Compound & Symmetry & Case & Theory & Remark & Result \\
\hline
NdFeSi & P4/nmm & - & r²SCAN & - & Fe-site V_zz -0.76 ×10²¹ V/m²; Fe quadrupolar asymmetry parameter η_Q 0.05; Si-site V_zz 0.88 ×10²¹ V/m²; Si quadrupolar asymmetry parameter η_Q 0.18 \\
Fm-3m TmN(100) on Fm-3m Rb2TeCl6(100) & - & - & r2SCAN+rVV10 & - & separation work 0.23 J m⁻²; closest atomic contact across the interface 3.16 Å; interface dipole 0.40 eV \\
Sr3Mg4In2 & C2/m & - & r²SCAN & - & partial DOS of Sr 4d states at E_F per eV and Sr atom 0.62; partial DOS of In 5s states at E_F per eV and In atom 0.016; partial DOS of In 5p states at E_F per eV and In atom 0.72 \\
FeGeOS & Pca21 & - & r²SCAN & - & magnetic moment per atom 0.00 μB per atom \\
CsAgGeF₆ & #149 & - & r²SCAN & without LO-TO splitting & highest optical phonon frequency at Γ 601 cm^-1 \\
Ni₄LiSb & #12 & - & MACE-MPA-0 (machine-learned potential) & - & wavenumber of the lowest-lying optical phonon at the Brillouin zone centre (negative if imaginary) 111.2 cm^-1 \\
Be₄Se₃O & #215 & at the lattice parameters of Be₄S₃O & AM05 & - & total (electronic + ionic) dielectric constant 8.6 \\
MoGe₂ & #62 & (001) facet, outermost layer Ge, subsurface Ge and Mo & r²SCAN & - & E_vac − E_F 4.73 eV \\
pyrochlore Y₂Ge₂O₇ & #227 & T/K = 600 & r²SCAN & - & phonon frequency at 50% of cumulative κ_lat (grain size 100 nm) 88 cm^-1; phonon frequency at 90% of cumulative κ_lat (grain size 100 nm) 341 cm^-1 \\
Bi₃MnO₆ & #36 & - & r2SCAN+U & - & conduction-band effective mass 2.80 m0 \\
Ca5Pt2 & C2/c & - & r²SCAN & - & root-mean-square displacement of calcium atoms along a at 298 K 0.121 Å; root-mean-square displacement of calcium atoms along b at 298 K 0.124 Å; root mean square atomic displacement (Ca, ∥ c, 298 K) 0.119 Å; root-mean-square displacement of platinum atoms along a at 298 K 0.127 Å; root-mean-square displacement of platinum atoms along b at 298 K 0.121 Å; root mean square atomic displacement (Pt, ∥ c, 298 K) 0.101 Å \\
BaPdF₅ & #2 & - & r²SCAN & - & ΔE_f -2.70 eV atom⁻¹ \\